Computed values

DFT-HSE06 run on CsKTl2Cl8 (space group I-4, No. 82) finished: calculated band gap = 3.79 eV